| formula | space group | system | functional | remark | result |
|---|---|---|---|---|---|
| CuIn5Se8 | C2 | neutral vacant In site (site 2 of 4), 28-atom cell | PBEsol+D3 | doubtful | net magnetic moment of the simulation cell (spin only) 0.499 μ_B; largest single-site spin moment (m_max) 0.126 μ_B |
| CrPO5 | Cc | neutral P-on-Cr antisite, 28-atom cell | r2SCAN+rVV10 | - | net magnetic moment of the simulation cell (spin only) 3 μ_B; largest single-site spin moment (m_max) 0.941 μ_B |
| hexagonal Cs2NaGaF6 | - | Hg incorporated on the Na sublattice, 1 in 4 | PBEsol | doubtful: the moment doesn't fit the electron count, so bands are partly filled on this k-mesh | net magnetic moment of the simulation cell (spin only) 0.875 μ_B; largest single-site spin moment (m_max) 0.292 μ_B |
| NiMoF6 | R-3 | neutral interstitial Cu, 32-atom cell | PBEsol | - | net magnetic moment of the simulation cell (spin only) 1 μ_B |
| antiferrodistortive STO | - | Bi incorporated on the Sr sublattice, 1 in 8 | DD-RSH-CAM | doubtful | net magnetic moment of the simulation cell (spin only) 0.500 μ_B; largest single-site spin moment (m_max) 0.068 μ_B |
| Ag2Te3Mo3O16 | C2 | neutral native Te interstitial, 24-atom cell | PBEsol | - | net magnetic moment of the simulation cell (spin only) 4 μ_B |
| ordered W0.25Mo0.75SSe | P-6m2 | neutral Se-on-Mo antisite defect (next to 6 S), 36-atom cell | TM | doubtful | net magnetic moment of the simulation cell (spin only) 0.115 μ_B; largest single-site spin moment (m_max) 0.042 μ_B |
| Li3H3N2 | Pm | S incorporated on the N sublattice (4-fold site), 1 in 8 | vdW-DF2 | doubtful | net magnetic moment of the simulation cell (spin only) 0.001 μ_B; largest single-site spin moment (m_max) 0.000 μ_B |
| Ca5ZnO6 | C2/m | Na incorporated on the Ca sublattice (site 3 of 3), 1 in 20 | WC | doubtful: the moment doesn't fit the electron count, so bands are partly filled on this k-mesh | net magnetic moment of the simulation cell (spin only) 0.726 μ_B; largest single-site spin moment (m_max) 0.046 μ_B |
| Ba2BiNbO6 | R3 | neutral native Nb interstitial, 30-atom cell | optB88-vdW | doubtful | net magnetic moment of the simulation cell (spin only) 0.124 μ_B; largest single-site spin moment (m_max) 0.055 μ_B |
| Ba2ZnReO6 | Fm-3m | Sr substituting for Ba, 1 in 8 | r2SCAN | - | net magnetic moment of the simulation cell (spin only) 4 μ_B; largest single-site spin moment (m_max) 0.558 μ_B |
| La3AgSnS7 | P63 | Cl incorporated on the S sublattice (site 2 of 3), 1 in 14 | r2SCAN | - | net magnetic moment of the simulation cell (spin only) 1 μ_B; largest single-site spin moment (m_max) 0.201 μ_B |
| Rb2Ag2ZrSe2Te2 | C2 | Ba incorporated on the Rb sublattice, 1 in 8 | HSE06 | doubtful | net magnetic moment of the simulation cell (spin only) 1 μ_B |
| wolframite-type GaTaO4 | P2/c | P substituting for O (next to 1 Ga and 2 Ta), 1 in 16 | LDA | doubtful: the moment doesn't fit the electron count, so bands are partly filled on this k-mesh | net magnetic moment of the simulation cell (spin only) 0.885 μ_B; largest single-site spin moment (m_max) 0.212 μ_B |
| silicon dioxide (SiO2) | P6322 | Mg incorporated on the Si sublattice, 1 in 12 | r2SCAN | - | net magnetic moment of the simulation cell (spin only) 2 μ_B; largest single-site spin moment (m_max) 0.379 μ_B |
| 2H-molybdenum diselenide | - | Ge incorporated on the Mo sublattice, 1 in 8 | rVV10 | doubtful: the moment doesn't fit the electron count, so bands are partly filled on this k-mesh | net magnetic moment of the simulation cell (spin only) 1.269 μ_B; largest single-site spin moment (m_max) 0.259 μ_B |
| Tl2HgGeBr6 | R3 | Pt incorporated on the Tl sublattice (site 1 of 2), 1 in 6 | PBEsol | - | net magnetic moment of the simulation cell (spin only) 1 μ_B; largest single-site spin moment (m_max) 0.443 μ_B |
| magnesium sulphide (MgS) | P42/mnm | As incorporated on the S sublattice, 1 in 16 | r2SCAN+rVV10 | - | net magnetic moment of the simulation cell (spin only) 1 μ_B; largest single-site spin moment (m_max) 0.346 μ_B |
| ScNbCo2Sb2 | Pmn21 | neutral Co-on-Sc antisite defect, 24-atom cell | MS0 | - | net magnetic moment of the simulation cell (spin only) 4 μ_B; largest single-site spin moment (m_max) 2.340 μ_B |
| hexagonal GeSb4Te7 | P-3m1 | Se substituting for Ge, 1 in 4 | LDA | doubtful | net magnetic moment of the simulation cell (spin only) 0.096 μ_B; largest single-site spin moment (m_max) 0.037 μ_B |
| SrBi2ZrO6 | R3 | Ge incorporated on the Bi sublattice (site 2 of 2), 1 in 8 | r2SCAN | - | net magnetic moment of the simulation cell (spin only) 1 μ_B; largest single-site spin moment (m_max) 0.137 μ_B |
| Na2PdO3 | C2/m | neutral vacant Pd site, 36-atom cell | N12 | - | net magnetic moment of the simulation cell (spin only) 3.999 μ_B; largest single-site spin moment (m_max) 0.483 μ_B |
| Ta2VO6 | C2/m | neutral vacant Ta site, 36-atom cell | r2SCAN+D3(BJ) | - | net magnetic moment of the simulation cell (spin only) 7 μ_B; largest single-site spin moment (m_max) 1.626 μ_B |
| Sc2InGaO6 | R3 | neutral In vacancy, 40-atom cell | r2SCAN | - | net magnetic moment of the simulation cell (spin only) 3 μ_B; largest single-site spin moment (m_max) 0.546 μ_B |